Computed values

| compound | symmetry | case | theory | remark | result |
|---|---|---|---|---|---|
| GaPSe3S | P1 | - | hybrid DFT (HSE06) | - | optical permittivity ε_opt 6.02; optical index n 2.45; optical anisotropy Δn 0.081; R (below Eg) 0.177; clamped-ion polarisability 22.3 Å³ per formula unit |
| Ge₂O₈SiSn | #65 | - | DFT (PBEsol) | - | hole eff. mass (directional harmonic avg.) 1.380 m0; GH 130.2 GPa; Hill Young's modulus EH 328.4 GPa; Poisson's ratio from the Hill-averaged bulk and shear moduli 0.261; polycrystalline P-wave velocity 8.188 km/s |
| Sr3BiRhO6 | R-3c | at 600 K | DFT (r2SCAN) | - | κL along a 1.6 W/m-K; κph ∥ b 1.6 W/m-K; c-axis lattice thermal conductivity 2.4 W/m-K |
| Br₄CuNa | #14 | - | hybrid DFT (HSE06) | - | calculated band gap Eg 0.94 eV |
| Hf₃N₈Sc₃Ti₂ | #166 | - | DFT (PBEsol) | - | V/N 10.8 Å³/atom |
| Al₁₆Ru₇Zr₆ | #225 | - | r2SCAN+rVV10 | - | total magnetic moment per atom 0.00 μB per atom |
| As₂CuF₈ | #12 | - | r2SCAN+rVV10 | - | energy above the convex hull 120 meV per atom; cohesive energy 3.63 eV/atom; ρ 3.66 g/cm3 |
| Ga₂Ge₇ | #51 | - | DFT (PBEsol) | - | ρ 5.49 g/cm3; density of states at the Fermi energy 0.11 per eV per atom |
| Au₄La₂Pt₃ | #69 | - | DFT (r2SCAN) | elastically unstable | ρ 15.2 g/cm3 |
| AgCa₆Zn₅ | #65 | - | DFT (r2SCAN) | - | (ρλ)_max (worst transport axis) 14.9 ×10⁻¹⁶ Ω m² |
| HfLi₄O₆Ti | #5 | - | r2SCAN shifted to the HSE06 gap | - | long-wavelength refractive index 1.96; optical permittivity ε_opt 3.84; refractive index at 589 nm 2.00; zero-frequency electronic birefringence Δn(0) 0.089; birefringence (λ = 589 nm) 0.098; Abbe value 34 |
| Ac₂F₄S | #166 | - | DFT (r2SCAN) | - | hole effective mass in the ab plane 1.5 m0 |
| F₆GaV | #148 | +2.25% biaxial (0001) strain at constant perpendicular cell length | LDA+U | - | largest local magnetic moment (spin contribution) 1.845 Bohr magnetons |
| Mo5Ru | C2/m | - | DFT (r2SCAN) | - | calculated band gap Eg 0.00 eV |
| AsBa₄Mg₂Sb₃ | #8 | - | mBEEF | - | ΔEf -1.11 eV/atom |
| C₆H₈O₄Zn | #13 | - | r2SCAN+rVV10 | - | energy above the convex hull 94 meV per atom; cohesive energy 4.73 eV/atom; ρ 2.03 g/cm3 |
| ClCsO₂₄Se₈V₄ | #79 | - | r2SCAN+U | - | energy above the convex hull 0.0 meV per atom; ρ 3.89 g/cm3 |
| GaSi | #119 | - | revTPSS | doubtful | Fermi-surface average of vF 11.86 10⁵ m/s |
| 1L-LaOI/1L-Cu₂WS₄ | - | - | r2SCAN+rVV10 with HSE06 band edges | - | conduction band offset Ec(top layer) − Ec(bottom layer) 1.39 eV |
| BaIn₂Se₆Zr | #2 | - | DFT (r2SCAN) | - | ΔEf -1.32 eV/atom |
| Zr3PbO | Cmcm | - | DFT (r2SCAN) | - | ρph(300 K) along the best-conducting direction (r2SCAN) 107.42 μΩ cm; resistivity ratio of the least conductive to the most conductive direction at the r2SCAN level 2.13; Ziman resistivity ρe-ph at T = 77 K (r²SCAN) 22.73 μΩ cm; temperature coefficient of resistivity (TCR) due to electron-phonon scattering at room temperature, calculated with r2SCAN 0.362 % per K; r2SCAN Drude scattering time τ at room temperature 3.9 fs; ħω_p (r²SCAN) 3.08 eV |
| TiGa3 on 6H-SiC(000-1) | - | - | DFT (r2SCAN) | - | interfacial energy γ 1.33 J m-2 |
| InS₆Sc₈Se₆ | #12 | - | DFT (r2SCAN) | - | bulk modulus B0 31 GPa |
| Au₄HfMn | #123 | under an applied pressure of 4 GPa | DFT (r2SCAN) | - | volumetric strain -2.507 % |